Task: estimate the PET-OMat-S (machine-learned potential) result for BaPt4Ga (F-43m).
Answer: volume of the conventional unit cell (Z = 4) 479.3 Å³

Q: What does GGA-PBEsol give for La₂CN₂O₂ (P-3m1)?
A: The cell volume V (Z = 1) is 113.3 Å³.

Task: estimate the r²SCAN result for layered perovskite Sr2RuO4 (I4/mmm).
Answer: unit cell volume 192.1 Å³ and number of atoms in the cell 14

Q: What does GGA-PBEsol give for Si₄GeC₃ (P-43m)?
A: The unit cell volume is 101.6 Å³ and the number of formula units Z is 1.